formula & symmetry & method & remark & result \\
\hline
SrAl2P2 & P63/mmc & DFT-r2SCAN & - & calculated minimum direct band gap 1.715 eV \\
Y2LuAu5 & Amm2 & optB88-vdW & doubtful: the cell and its end members may not have kept one structure & mixing energy relative to Y3Au5 and Lu3Au5 in the P-62m structure -2.585 meV per atom \\